DFT results

The point defect La_Sr in rock salt SrS (#225) (in the growth that favours it most) was studied in r²SCAN+rVV10 with HSE06 band edges (remark: further charges may be stable), where its formation energy with Fermi level at valence band top (charge +1) equals -2.71 eV and its formation energy with Fermi level at valence band top (charge -1) equals 4.64 eV.
Within r²SCAN with HSE06 band edges, Cr on Mg's site in Mg2Mo3O8 (P63mc) (site 2b at 1/3 2/3 0, in the growth that favours it most) (remark: further charges may be stable) is found to have a formation energy with Fermi level at valence band top (charge +2) of -0.31 eV, a formation energy with Fermi level at valence band top (charge +1) of 0.45 eV, a formation energy with Fermi level at valence band top (charge 0) of 1.72 eV and a formation energy with Fermi level at valence band top (charge -1) of 3.72 eV.
Within r²SCAN with HSE06 band edges, the point defect Cl_S in monoclinic BaPd2S4 (#11) (site 2e at 0.8 0.25 0.51, in the growth that favours it most) is found to have a formation energy with Fermi level at valence band top (charge +1) of 0.58 eV, a formation energy with Fermi level at valence band top (charge 0) of 1.32 eV and a formation energy with Fermi level at valence band top (charge -1) of 2.60 eV.
The point defect Si_B in monoclinic K4B10O15(OH)4 (#15) (site 8f at 0.04 0.34 0.83, in the growth that favours it most) was studied in r²SCAN with HSE06 band edges (remark: further charges may be stable), where its formation energy with Fermi level at valence band top (charge +1) equals -1.87 eV.
The point defect Ta_Ti in orthorhombic BaTi4O9 (#59) (site 4e at 0.25 0.63 0.25, in the growth that favours it most) was studied in r²SCAN with HSE06 band edges (remark: further charges may be stable), where its formation energy with Fermi level at valence band top (charge +1) equals -3.55 eV.
Within r²SCAN with HSE06 band edges, N on O's site in BaGe2O5 (Cmce) (site 8f at 0 0.17 0.4, in the growth that favours it most) is found to have a formation energy with Fermi level at valence band top (charge 0) of 3.01 eV and a formation energy with Fermi level at valence band top (charge -1) of 4.75 eV.
Within r²SCAN+rVV10 with HSE06 band edges, the point defect Ba_Y in orthorhombic BaYCuSe3 (#63) (in the growth that favours it most) is found to have a formation energy with Fermi level at valence band top (charge 0) of 1.85 eV and a formation energy with Fermi level at valence band top (charge -1) of 1.89 eV.
The point defect N_Te in monoclinic Cu2HfTe2S (#12) (site 4i at 0.07 0 0.79, in the growth that favours it most) was studied in r²SCAN with HSE06 band edges, where its formation energy with Fermi level at valence band top (charge 0) equals 1.84 eV and its formation energy with Fermi level at valence band top (charge -1) equals 1.85 eV.